{"formula": "orthorhombic BaLaMg10 intermetallic", "sg": "Pmmm", "xc": "r2SCAN", "reflectance dip wavelength [nm]": 570, "reflectivity at the bottom of the spectral dip [%]": 65}